Calculated properties

PET-OMat-S (machine-learned potential) gives TlNa2SbSe4 in #121 a C11 of 35.71 GPa, a C12 of 12.72 GPa, a C13 of 11.71 GPa, a C33 of 18.21 GPa and a C44 of 4.70 GPa.

PET-OMAD-S (machine-learned potential) gives InZnPtMg in #216 (remark: doubtful: the cell is unstable against strain in DFT) a C11 of 89.62 GPa, a C12 of 103.7 GPa and a C44 of 52.08 GPa.